Calculated properties

When PtCu (Amm2) is calculated with EAM (force field), the cell volume V is 52.97 Å³, the number of atoms in the cell is 4 and the volume per atom is 13.24 Å³.
We ran DFT (r2SCAN) on monoclinic Ba2 C1 F4 O2 (C2/m, no. 12) and found that its cell volume V is 345.1 Å³, its number of atoms in the cell is 18 and its volume per atom is 19.17 Å³.
When cubic C1 La3 Pb1 (Pm3̄m, no. 221) is calculated with DFT (r2SCAN), the cell volume V (Z = 1) is 143.8 Å³.
When Sc8RhPd2 (C2/m) is calculated with DFT (r2SCAN), the cell volume V is 456.5 Å³ and the number of formula units Z is 2.
We ran hybrid DFT (HSE06) on orthorhombic O7 Sc3 Ta1 (Cmcm, no. 63) and found that its cell volume V is 502.0 Å³ and its number of formula units Z is 4.
We ran DFT (PBEsol) on monoclinic Cu4 Hf1 Se8 Ti1 Zn2 (C2, no. 5) and found that its cell volume V is 702.5 Å³ and its number of formula units Z is 2.
When Sr2Ni3 (Cmce) is calculated with DFT (r2SCAN), the cell volume V is 400.6 Å³ and the number of formula units Z is 4.
We ran r2SCAN+D3(BJ) on VSn2S6 (R-3) and found that its cell volume V (hexagonal axes) is 576.3 Å³, its number of formula units Z is 3 and its volume per atom is 21.34 Å³.
We ran PET-OMat-S (machine-learned potential) on D03 Fe₃Ga and found that its cell volume V (Z = 4) is 190.1 Å³.
When orthorhombic C1 Ge3 Si2 (Imm2, no. 44) is calculated with LAK, the cell volume V (12 atoms) is 223.4 Å³.
When SrNdCuS3 (Pnma) is calculated with DFT (r2SCAN), the cell volume V is 524.2 Å³, the number of formula units Z is 4 and the volume per atom is 21.84 Å³.
We ran Buckingham (force field) on brookite titanium dioxide and found that its cell volume V (24 atoms) is 253.6 Å³.
We ran hybrid DFT (HSE06) on monoclinic Al15 Mn1 O48 W8 (C2, no. 5) and found that its cell volume V (Z = 2) is 1339 Å³ and its volume per atom is 9.300 Å³.
We ran DFT (r2SCAN) on tetragonal Cd1 Hg1 Se2 (P4̄m2, no. 115) and found that its cell volume V is 117.3 Å³, its number of formula units Z is 1 and its volume per atom is 29.32 Å³.
When tetragonal Cu1 Mn1 Rb1 Te2 (I4̄m2, no. 119) is calculated with MACE-MPA-0 (machine-learned potential), the cell volume V is 298.1 Å³, the number of atoms in the cell is 10 and the volume per atom is 29.81 Å³.
When Na3BN2 (P42/mnm) is calculated with r2SCAN+rVV10, the cell volume V (12 atoms) is 163.1 Å³.
When rhombohedral Mn2 Mo1 Ni1 O6 (R3, no. 146) is calculated with optB88-vdW (remark: doubtful), the cell volume V (hexagonal axes) is 308.5 Å³ and the number of formula units Z is 3.
We ran r2SCAN+U+rVV10 on CdCl2-type cobalt chloride (R3̄m, no. 166) and found that its cell volume V (hexagonal axes) is 187.9 Å³, its number of atoms in the cell is 9 and its volume per atom is 20.88 Å³.
We ran PW91 on monoclinic As1 In2 P1 (Cm, no. 8) and found that its cell volume V is 447.6 Å³ and its number of formula units Z is 4.
We ran DFT (r2SCAN) on orthorhombic Cu1 La2 Ni1 Si4 (Amm2, no. 38) and found that its cell volume V (16 atoms) is 293.3 Å³.
When monoclinic Ca2 Cr1 Hf1 O6 (P2₁/c, no. 14) is calculated with r2SCAN+U, the cell volume V (Z = 2) is 232.0 Å³.
When orthorhombic Al2 La1 Ni1 (Pnma, no. 62) is calculated with DFT (r2SCAN), the cell volume V is 308.2 Å³ and the number of formula units Z is 4.
When tetragonal NH₄AlF₄ (ammonium tetrafluoroaluminate) (P4₂/mbc, no. 135) is calculated with r2SCAN+rVV10, the cell volume V is 317.2 Å³, the number of formula units Z is 4 and the volume per atom is 7.930 Å³.
When rhombohedral Al2 In3 N5 (R3̄m, no. 166) is calculated with PET-MAD-S 1.6 (machine-learned potential), the cell volume V (hexagonal axes) is 324.6 Å³ and the number of formula units Z is 3.